Simulation summary

| Compound | Symmetry | Case | Theory | Direction-averaged surface stress (tensile positive) [N/m] |
|---|---|---|---|---|
| monoclinic O5 Se2 Zn1 | C2/c | (1 1 -1) face, top layer O, then Se | r2SCAN | 0.4 |
| monoclinic Ag1 Cr1 F4 | P2_1/c | (1 0 0) face, top layer a half-occupied layer of Ag, then F | r2SCAN+U | -0.5 |
| orthorhombic Ga1 La1 Pd1 | Pnma | (1 0 0) face, top layer Pd, then Ga | r2SCAN | 0.5 |
| trigonal C1 O1 Zr6 | P-31c | (10-10) face, top layer a half-occupied layer of Zr4O2, then Zr4C | r2SCAN | 2.2 |